{"compound": "Hf4Zn3Ga", "space_group": "Pmmm", "method": "r2SCAN meta-GGA", "bare intraband plasma frequency ħω_p [eV]": 3.35, "lowest principal unscreened plasma frequency [eV]": 2.91, "lowest-energy plasmon [eV]": 16.19, "fraction of incident sunlight absorbed by an opaque specimen [%]": 43, "visible light transmittance of a 10 nm film [%]": 25, "width of the hyperbolic frequency range [eV]": 0.00}
{"compound": "langasite-type Sr3Ga2Ge4O14", "method": "r2SCAN meta-GGA", "calculated min. direct gap [eV]": 3.50}
{"compound": "Y2(CN2)3", "space_group": "C2/m", "system": "magnesium-for-yttrium substitution", "method": "r²SCAN with HSE06 band edges", "remark": "further charges may be stable", "unpaired-electron count n_unp at a net charge of 0": 1, "unpaired-electron count n_unp at a net charge of -1": 0.00}
{"compound": "Zn8GaAl6", "space_group": "P-3", "method": "r2SCAN meta-GGA", "reflectance at a wavelength of 450 nm [%]": 87, "reflectance at a wavelength of 550 nm [%]": 87, "reflectance at a wavelength of 633 nm [%]": 87, "reflectance at a wavelength of 650 nm [%]": 87}
{"compound": "KPu2F8", "space_group": "C2/m", "method": "r2SCAN meta-GGA", "K_0 [GPa]": 57}
{"compound": "KCdUTe3", "space_group": "P21/m", "method": "r²SCAN+rVV10", "spontaneous magnetization [T]": 0.16}
{"compound": "Sc2Ta2C3", "space_group": "R-3m", "method": "r2SCAN meta-GGA", "cell volume per atom [A^3/atom]": 13.5}
{"compound": "HoNiO3 perovskite", "space_group": "Pnma", "method": "r2SCAN meta-GGA", "remark": "4f moments left out", "magnetization M [μB per atom]": 0.20}
{"compound": "InGaZnO4", "space_group": "P2/m", "system": "Hf on In's site next to W on In's site, an ordered alloy", "method": "HSE06 hybrid DFT", "remark": "Hf_In–W_In(+4) may not be converged", "M_tot (q = +4) [Bohr magnetons]": 0}
{"compound": "CoAl3(0001) surface", "space_group": "P63/mmc", "system": "film thickness 11.2 Å", "method": "HSE06 hybrid DFT", "calculated E_gap [eV]": 0.00}
{"compound": "CeZnAsO", "space_group": "P4/nmm", "method": "r2SCAN meta-GGA", "local magnetic moment on Ce [Bohr magnetons]": 0.92}
{"compound": "Fr2RaZn3F12", "space_group": "R-3m", "method": "r2SCAN meta-GGA", "principal EFG component V_zz at the Fr site [×10²¹ V/m²]": -12.3, "EFG asymmetry (Fr)": 0.00, "principal EFG component V_zz at the Ra site [×10²¹ V/m²]": 9.69, "EFG asymmetry (Ra)": 0.00, "principal EFG component V_zz at the Zn site [×10²¹ V/m²]": 2.19, "EFG asymmetry (Zn)": 0.83}
{"compound": "Mn3PdC", "space_group": "Pm-3m", "method": "N12", "remark": "not the ground state", "cell volume per atom [A^3/atom]": 11.4}
{"compound": "LaPt12B6", "space_group": "R-3m", "method": "r2SCAN meta-GGA", "ΔE_f [eV atom⁻¹]": -0.37}
{"compound": "NiF2", "space_group": "Pbcn", "method": "r²SCAN+U", "principal EFG component V_zz at the Ni site [×10²¹ V/m²]": 0.44, "EFG asymmetry (Ni)": 0.13, "magnitude of the Ni quadrupole coupling constant [MHz]": 1.72, "highest zero-field quadrupole resonance frequency of the Ni nuclei [MHz]": 0.864, "principal EFG component V_zz at the F site [×10²¹ V/m²]": -9.38, "EFG asymmetry (F)": 0.53}
{"compound": "ordered Ga0.875Al0.125Sb", "space_group": "F-43m", "system": "gallium-site vacancy, 4a (0, 0, 0)", "method": "HSE06 hybrid DFT", "remark": "further charges may be stable", "(0/1-) CTL above the VBM [eV]": 0.02, "(0/1-) CTL below the CBM [eV]": 0.91, "(1-/3-) CTL above the VBM [eV]": 0.65, "(1-/3-) CTL below the CBM [eV]": 0.28}
{"compound": "CsRbGeBr4", "space_group": "I4mm", "system": "+2% equibiaxial strain in (110), other strain components zero", "method": "r²SCAN+D3(BJ)-ATM", "lowest zone-centre optic mode frequency (negative when imaginary) [cm⁻¹]": -73.79, "mean clamped-ion dielectric constant": 4.471, "mean long-wavelength refractive index": 2.115}
{"compound": "ordered PbS0.8Te0.2", "space_group": "R-3m", "system": "(11-20) in-plane biaxial strain of +1%", "method": "PET-OMat-S (machine-learned potential)", "lowest zone-centre optic mode frequency (negative when imaginary) [cm⁻¹]": -32.82}
{"compound": "CaCrF5", "space_group": "C2/c", "method": "r²SCAN+U", "ΔE_f [eV atom⁻¹]": -3.56}
{"compound": "Nd5Tc2O12", "space_group": "C2/m", "method": "HSE06 hybrid DFT", "remark": "4f levels left out", "calculated min. direct gap [eV]": 1.24}
{"compound": "a-W72Y15N13", "method": "r2SCAN meta-GGA", "remark": "a learned potential made the glass", "density [g/cm^3]": 14.211, "energy of formation from the elements [eV atom⁻¹]": 0.125}
{"compound": "LuHCl", "space_group": "R-3m", "method": "r2SCAN meta-GGA", "electrical resistivity at 300 K [μΩ cm]": 94.0}
{"compound": "BaInGe", "space_group": "P3m1", "method": "r2SCAN meta-GGA", "cell volume per atom [A^3/atom]": 31.8}
{"compound": "HfTa2Nb5", "space_group": "P4/mmm", "method": "phonons alone in r²SCAN, at 300 K", "electronic mean free path ℓ at T = 300 K calculated with r²SCAN [nm]": 1.3}